Calculated properties

Within SevenNet-0 (machine-learned potential), TiAuZn4 (space group P6/mmm) is found to have a unit-cell volume (6 atoms) of 92.14 Å³.

Within PBE+D3, strontium gallate (space group P2_1/c) is found to have a unit-cell volume of 812.6 Å³ and a number of formula units Z of 8.

Ba2HfZr2O8 (space group C2/m) was studied in MACE-MPA-0 (machine-learned potential), where its unit-cell volume equals 442.9 Å³ and its number of formula units Z equals 2.

magnesium metavanadate (space group C2/m) was studied in PET-MAD-S 1.6 (machine-learned potential), where its unit-cell volume equals 238.4 Å³ and its number of formula units Z equals 2.